Crystal  Space group  System  Theory  Result
Nb3Al5  #47  -  DFT-r2SCAN  DOS near E_F (about ±0.2 eV) 0.498 states/eV per atom
BaRhCl6  #166  -  AM05+SOC  DOS near E_F (about ±0.2 eV) 0.800 states/eV per atom; maximum site-projected spin moment 0.098 μ_B; largest absolute orbital contribution to an atom's magnetic moment 0.031 μ_B
Sn2S2SeTe  P3m1  -  r²SCAN+rVV10  DOS near E_F (about ±0.2 eV) 0.210 states/eV per atom
MoCo2PtSi5  #8  keeping the MoCo2NiSi5 lattice  DFT-PBEsol  DOS near E_F (about ±0.2 eV) 0.089 states/eV per atom